Crystal  Space group  Case  Theory  Remark  Result
RbLaF4  Pnma  electrons  r2SCAN+SOC  The electrons are so heavy that they may hop rather than move in bands, which the calculation assumes  Seebeck coefficient at 600 K (doping 1e+18 per cm³) -908 μV/K; Seebeck coefficient at 600 K (doping 1e+19 per cm³) -709 μV/K; Seebeck coefficient at 600 K (doping 1e+20 per cm³) -511 μV/K; Seebeck coefficient at 600 K (doping 1e+21 per cm³) -312 μV/K
BiAlF6  R-3, no. 148  holes  r2SCAN+SOC  The holes are so heavy that they may hop rather than move in bands, which the calculation assumes  Seebeck coefficient at 600 K (doping 1e+18 per cm³) 816 μV/K; Seebeck coefficient at 600 K (doping 1e+19 per cm³) 618 μV/K; Seebeck coefficient at 600 K (doping 1e+20 per cm³) 419 μV/K; Seebeck coefficient at 600 K (doping 1e+21 per cm³) 220 μV/K
Ba3SnO5  I4/mcm, no. 140  electrons as charge carriers  HSE06+SOC  -  Seebeck coefficient at 600 K (doping 1e+18 per cm³) -480 μV/K; Seebeck coefficient at 600 K (doping 1e+19 per cm³) -285 μV/K; Seebeck coefficient at 600 K (doping 1e+20 per cm³) -116 μV/K
CdSnSbP  Cc  electrons  r2SCAN+SOC  The undoped crystal's own electrons and holes change the coefficient by 10 μV/K or more up to 10¹⁸ per cm³ at 600 K and up to 10¹⁸ at 900 K, and the second set's often at heavier doping and lower temperature too. Those values hang on the gap, and on giving electrons and holes the same relaxation time. r2SCAN usually makes a gap too narrow. HSE06 gives these bands a gap of 0.56 eV  Seebeck coefficient at 600 K (doping 1e+18 per cm³) -185 μV/K; Seebeck coefficient at 600 K (doping 1e+19 per cm³) -85 μV/K
V2MoO8  Cmm2, no. 35  electrons as charge carriers  HSE06+SOC  -  Seebeck coefficient at 600 K (doping 1e+18 per cm³) -663 μV/K; Seebeck coefficient at 600 K (doping 1e+19 per cm³) -465 μV/K; Seebeck coefficient at 600 K (doping 1e+20 per cm³) -274 μV/K; Seebeck coefficient at 600 K (doping 1e+21 per cm³) -112 μV/K
Ag2HgGeS4  Pc, no. 7  holes  HSE06+SOC  -  Seebeck coefficient at 600 K (doping 1e+18 per cm³) 664 μV/K; Seebeck coefficient at 600 K (doping 1e+19 per cm³) 467 μV/K; Seebeck coefficient at 600 K (doping 1e+20 per cm³) 278 μV/K; Seebeck coefficient at 600 K (doping 1e+21 per cm³) 122 μV/K
KInBr3  P-3, no. 147  electrons as charge carriers  r2SCAN+SOC  -  Seebeck coefficient at 600 K (doping 1e+18 per cm³) -576 μV/K; Seebeck coefficient at 600 K (doping 1e+19 per cm³) -378 μV/K; Seebeck coefficient at 600 K (doping 1e+20 per cm³) -189 μV/K
Bi2MgSnO6  R3, no. 146  holes  r2SCAN+SOC  -  Seebeck coefficient at 600 K (doping 1e+18 per cm³) 813 μV/K; Seebeck coefficient at 600 K (doping 1e+19 per cm³) 615 μV/K; Seebeck coefficient at 600 K (doping 1e+20 per cm³) 417 μV/K; Seebeck coefficient at 600 K (doping 1e+21 per cm³) 222 μV/K